First-principles data

When Sn vacancy in RbSn2Br5 (space group I4/mcm) (in the growth that favours it most) is calculated with r2SCAN+rVV10 with HSE06 band edges (remark: further charges may be stable), the formation energy with Fermi level in mid gap is 0.54 eV.
We ran r2SCAN+rVV10 with HSE06 band edges on a N_Se center in ordered W₀.₅Mo₀.₅Se₂ (space group Cmm2, no. 35) (site 4e at 0 0.38 0.83, in the growth that favours it most) and found that its formation energy with Fermi level in mid gap is 1.09 eV.
We ran r2SCAN+rVV10 with HSE06 band edges on a Nd_Cd center in AgCuCdGeSe₄ (space group I4̄, no. 82) (in the growth that favours it most) and found that its formation energy with Fermi level in mid gap is 1.28 eV.
When an Oᵢ center in In₂TeO₆ (indium tellurate) (space group P321, no. 150) (in the growth that favours it most) is calculated with r2SCAN with HSE06 band edges, the formation energy with Fermi level in mid gap is 3.53 eV.
We ran r2SCAN+rVV10 with HSE06 band edges on Sn on In's site in Sr3In2P4 (space group Pnnm) (in the growth that favours it most) (remark: further charges may be stable) and found that its formation energy with Fermi level in mid gap is 0.26 eV.
We ran r2SCAN with HSE06 band edges on Al on Si's site in Ca2ZrTiSi2O10 (space group P-1) (in the growth that favours it most) and found that its formation energy with Fermi level in mid gap is 0.75 eV.
We ran r2SCAN with HSE06 band edges on a Cr_Sc center in wolframite-type scandium orthoniobate (in the growth that favours it most) and found that its formation energy with Fermi level in mid gap is 0.02 eV.
When a V_S center in BaS₃ (barium trisulfide) (space group P4̄2₁m, no. 113) (site 4e at 0.18 0.68 0.48, in the growth that favours it most) is calculated with r2SCAN+rVV10 with HSE06 band edges (remark: further charges may be stable), the formation energy with Fermi level in mid gap is 0.80 eV.
We ran r2SCAN with HSE06 band edges on a F_O center in Rb₂Li₂SiO₄ (space group P1̄, no. 2) (site 2i at 0.23 0.21 0.9, in the growth that favours it most) and found that its formation energy with Fermi level in mid gap is 0.21 eV.
When a Si_B center in Ra₂B₅O₉I (space group Pnn2, no. 34) (site 4c at 0.18 0.3 0.5, in the growth that favours it most) is calculated with r2SCAN with HSE06 band edges (remark: further charges may be stable), the formation energy with Fermi level in mid gap is 0.09 eV.
We ran r2SCAN with HSE06 band edges on Zr on Y's site in Y3TaO7 (space group C2221) (site 8c at 0.23 0.27 0.26, in the growth that favours it most) (remark: further charges may be stable) and found that its formation energy with Fermi level in mid gap is -0.89 eV.
When a N_Se center in CuAl₃P₂Se₂ (space group P4̄m2, no. 115) (in the growth that favours it most) is calculated with r2SCAN with HSE06 band edges (remark: further charges may be stable), the formation energy with Fermi level in mid gap is 2.33 eV.
We ran r2SCAN with HSE06 band edges on Cl on Se's site in PtSnSe (space group Pca21) (in the growth that favours it most) (remark: further charges may be stable) and found that its formation energy with Fermi level in mid gap is 0.48 eV.
We ran r2SCAN with HSE06 band edges on a S_Se center in Cu₆Zn₃Sn₃Se₄S₈ (space group Cm, no. 8) (site 2a at 0.22 0 0.42, in the growth that favours it most) and found that its formation energy with Fermi level in mid gap is -0.03 eV.
When a Eu_La center in BaLa₂ZnO₅ (space group I4/mcm, no. 140) (in the growth that favours it most) is calculated with r2SCAN with HSE06 band edges, the formation energy with Fermi level in mid gap is 0.12 eV.
We ran r2SCAN with HSE06 band edges on a Ca_Ga center in CaGa₂O₄ (monocalcium gallate) (space group Pna2₁, no. 33) (site 4a at 0.15 0.24 0.35, in the growth that favours it most) and found that its formation energy with Fermi level in mid gap is 1.87 eV.
When a Fe_Ga center in ordered Ga₀.₇₅Al₀.₂₅P (space group P4̄3m, no. 215) (in the growth that favours it most) is calculated with r2SCAN with HSE06 band edges, the formation energy with Fermi level in mid gap is 1.47 eV.
We ran r2SCAN with HSE06 band edges on interstitial O in Tm6UO12 (space group R-3) (in the growth that favours it most) and found that its formation energy with Fermi level in mid gap is 1.85 eV.
When a Ta_Hf center in HfI₄ (hafnium(IV) iodide) (space group C2/c, no. 15) (in the growth that favours it most) is calculated with r2SCAN+rVV10 with HSE06 band edges, the formation energy with Fermi level in mid gap is 2.00 eV.
We ran r2SCAN with HSE06 band edges on a Mg_Dy center in Dy₂OS₂ (space group Pnma, no. 62) (site 4c at 0.16 0.25 0.76, in the growth that favours it most) (remark: further charges may be stable) and found that its formation energy with Fermi level in mid gap is 0.29 eV.